DFT results

We ran r²SCAN+U on rhombohedral Cs2UBr6Cl [R-3] and found that its calculated Eg is 0.9 eV.
When Y4Ru3In [P4/mmm] is calculated with DFT (r2SCAN), the ρλ product along the least favorable axis is 15.7 ×10⁻¹⁶ Ω m².
We ran PBEsol+D3(BJ) on Si3CO8 [C2] and found that its conduction-band effective mass is 0.60 m0.
When trigonal Ce2O2Te [P-3m1] is calculated with MACE-MPA-0 (machine-learned potential), the lowest q = 0 optical phonon frequency ν_opt (minus sign if imaginary) is 96.87 cm^-1.
When tetragonal MgMnSn4 intermetallic [I4/mcm] is calculated with DFT (r2SCAN), the slope of ln(magnetic moment) vs. ln(volume) is 0.80 and the bulk modulus −V(∂P/∂V) is 51.3 GPa.
When triclinic potassium silver oxide K7Ag3O8 [P1] is calculated with DFT (r2SCAN), the net magnetization is 0.0 Bohr magnetons per atom.
We ran DFT (r2SCAN) on hexagonal FeNi6Pt intermetallic [P-6m2] and found that its absolute local spin moment on Fe including SOC is 3.26 μ_B, its absolute local spin moment on Ni including SOC is 0.82 μ_B, its absolute local spin moment on Pt including SOC is 0.39 μ_B and its total spin magnetic moment with spin-orbit coupling is 8.06 μB per formula unit.
When rhombohedral ordered HgTe0.75S0.25 [R3m] is calculated with r²SCAN+rVV10, the formation energy from the elements is -0.1 eV per atom.
When orthorhombic PtSi (110) (9.1 Å thick) is calculated with DFT (r2SCAN), the average nearest-neighbour interatomic distance is 2.368 Å, the slab thickness d between the centres of the outermost atoms is 8.227 Å and the shortest interatomic contact is 2.306 Å.
When K2SnP2O7 [P21/c] is calculated with DFT (r2SCAN), the compression modulus is 32 GPa.
We ran DFT (r2SCAN) on Ba4IrGa [C2/c] and found that its ρλ product along the least favorable axis is 126 ×10⁻¹⁶ Ω m² and its current spin polarization is -74 %.
We ran r²SCAN+rVV10 on Cs2Sc2ZrTe6 [C2/m] and found that its conduction-band effective mass is 0.68 m0.
When a film of Cu2CdGeSe4(001) [I-42m] on Rb2Te(110) [Fm-3m] is calculated with r²SCAN+rVV10, the W_sep is 0.586 J/m^2, the shortest interatomic distance across the interface is 2.50 Å and the interface dipole potential step ΔV is 1.44 eV.
We ran r²SCAN+rVV10 on RbBaNbS4 [P21/m] and found that its Rb 4p orbital occupancy per atom is 6.0, its band center ε_4p − E_VBM of occupied Rb states is -9.68 eV, its Ba 5p orbital occupancy per atom is 6.0, its band center ε_5p − E_VBM of occupied Ba states is -11.75 eV, its Nb 4d orbital occupancy per atom is 3.9 and its S 3p orbital occupancy per atom is 4.8.
When KNaCu2Se2 [P-3m1] is calculated with hybrid DFT (HSE06), the net magnetization is 0.0 Bohr magnetons per atom.
When Sr2GeO4 [P21/c] is calculated with vdW-DF3-opt1, the calculated Eg is 3.7 eV.
When rhombohedral Ga7N2P4As [R3m] is calculated with MACE-MPA-0 (machine-learned potential), the volume is 19 Å3/atom.
We ran r²SCAN+rVV10 on C9H7NO [P21/c] and found that its formation energy from the elements is -0.1 eV per atom.
We ran r²SCAN+U on orthorhombic magnesium vanadium oxide MgV3O7 [Pnma] and found that its maximum sphere-projected spin moment is 0.72 μ_B, its mean spin splitting ⟨ΔEs⟩ of the filled bands (topmost 1 eV) is 0.000 eV, its average spin splitting within 1 eV above the conduction band minimum is 0.003 eV and its energy of the most stable non-altermagnetic spin configuration with respect to the most stable altermagnetic one is 0.0 meV per magnetic atom.
When LaCrO4(OH) [P21/c] (at 300 K) is calculated with DFT (r2SCAN), the frequency at 50% cumulative lattice thermal conductivity is 46 cm^-1.
We ran PET-OMat-S (machine-learned potential) on orthorhombic In3SbTe2 [Immm] (at 0.5 GPa) and found that its lowest q = 0 optical phonon frequency ν_opt (minus sign if imaginary) is 31.93 cm^-1.
We ran r²SCAN with HSE06 band edges on Zn on N's site in MgZn2N2 [P-3m1] (remark: further charges may be stable) and found that its ZPL for capture of a valence-band hole (initial charge state +2) is 1.09 eV, its relaxation energy E_rel (hole capture, initial charge +2) is 0.48 eV, its average phonon energy ⟨ħω⟩ for hole trapping at a defect of charge +2 is 40 meV, its HR factor S, lower limit (h⁺ capture, charge state +2) is 12.0, its ΔEb (classical, nonradiative hole capture, q = +2) is 0.19 eV and its photoluminescence peak energy for radiative recombination of a valence-band hole with the defect in charge state +2 is 0.61 eV.
When Zr(TeO3)2 [P21/c] is calculated with r²SCAN+rVV10, the shear modulus is 22 GPa and the E-modulus is 57 GPa.
When AgAuIn2S4 [I-42m] is calculated with r²SCAN+rVV10, the conduction-band effective mass is 0.07 m0.